Simulation summary

r2SCAN+rVV10 predicts that amorphous 29.9Ta$_2$O$_5$·49.4TiO$_2$·20.8GeO$_2$ (remark: a learned potential made the glass; this method failed its lab check; its conductivities tend to be low) has a Allen-Feldman thermal conductivity (100 K) of 0.371 W/(m K), a Allen-Feldman thermal conductivity (150 K) of 0.513 W/(m K), a Allen-Feldman thermal conductivity (200 K) of 0.616 W/(m K), a Allen-Feldman thermal conductivity (250 K) of 0.694 W/(m K), a Allen-Feldman thermal conductivity (400 K) of 0.829 W/(m K) and a Allen-Feldman thermal conductivity (500 K) of 0.875 W/(m K).
DFT (r2SCAN) predicts that orthorhombic Ag2 S4 Si1 Zn1 (Pmn2$_1$, #31) (under biaxial strain of +2% in the (001) plane, other dimensions fixed) has an energy relative to the unstrained cell of 7.247 meV/atom and a mean in-plane stress, positive in tension of 2.671 GPa.
DFT (r2SCAN) gives orthorhombic Al3 Ge1 Zr2 (Pmm2, #25) a lowest optical phonon at the zone centre (negative if imaginary) of 96.13 cm⁻¹.
DFT (r2SCAN) gives the Au(Cl) solid solution a slope of the stacking-fault energy of -3.389 mJ/m² per at.%, a stacking-fault energy of the pure metal of 32.428 mJ/m² and a volume added per dissolved atom of 5.056 Å³.